monoclinic Mg3CdHf4Co6 [Pm, monoclinic] | DFT-r2SCAN | unit-cell volume 224.0 Å³ | number of atoms in the cell 14
Ba4SrZn [P4/mmm] | DFT-r2SCAN | unit-cell volume (Z = 1) 321.6 Å³
tetragonal antimony oxybromide [P4/nmm, tetragonal] | PET-OMAD-S+D3(BJ) (machine-learned potential) | unit-cell volume 110.8 Å³ | number of formula units Z 2
orthorhombic AuIn2AgSn [Amm2, orthorhombic] | DFT-PBEsol | unit-cell volume (20 atoms) 432.2 Å³ | volume per atom 21.61 Å³
SiO2 [Ima2] | DFT-PBEsol | unit-cell volume 434.0 Å³ | number of atoms in the cell 24
InBSb2 [R3m] | DFT-PBEsol | unit-cell volume (hexagonal axes) 306.8 Å³ | number of atoms in the cell 12
hexagonal YAuGa [P63/mmc, hexagonal] | MACE-MPA-0 (machine-learned potential) | unit-cell volume 127.1 Å³ | number of atoms in the cell 6 | volume per atom 21.18 Å³
cubic NiPd2Zn [Fm-3m, cubic] | PET-OMat-S (machine-learned potential) | unit-cell volume (16 atoms) 220.3 Å³
rhombohedral SrAlB2O6 [R-3, rhombohedral] | DFT-PBEsol | unit-cell volume (hexagonal axes, Z = 3) 323.9 Å³
ZnBe2MoN4 [P21] | DFT-r2SCAN | unit-cell volume 157.1 Å³ | number of formula units Z 2 | volume per atom 9.820 Å³
orthorhombic LiCuMnS2 [Pccm, orthorhombic] | DFT-r2SCAN | unit-cell volume (Z = 2) 176.9 Å³ | volume per atom 17.69 Å³
orthorhombic Cu4S3I [Pmn21, orthorhombic] | r2SCAN+rVV10 | unit-cell volume (16 atoms) 305.9 Å³
monoclinic CoTeSeBr2 [Pm, monoclinic] | r2SCAN+rVV10 | unit-cell volume 125.3 Å³ | number of formula units Z 1
tetragonal Sr3Zr2O7 [I4/mmm, tetragonal] | DFT-PBEsol | unit-cell volume 354.9 Å³ | number of atoms in the cell 24
monoclinic Cu2Ga2Te3S [C2, monoclinic] | DFT-r2SCAN | unit-cell volume 398.5 Å³ | number of atoms in the cell 16 | volume per atom 24.91 Å³
Mg2CdZnO4 [P4mm] | MACE-MPA-0 (machine-learned potential) | unit-cell volume 88.83 Å³ | number of formula units Z 1